First-principles data

TiCrSi (space group P4/nmm) by r²SCAN (remark: The state that began with all its spins parallel has lost its moments, and lies 179 meV per spin above this order in r2SCAN, which is far less than parallel spins do in the model. So its spins don't follow the model, and none of these values can be relied on) -> antiferromagnetic transition temperature 1730 K, T_MF 2760 K, Curie–Weiss temperature -2400 K, energy span of the magnon dispersion 631 meV, maximum magnon velocity v_max 160 km/s, minimum spin-wave velocity 120 km/s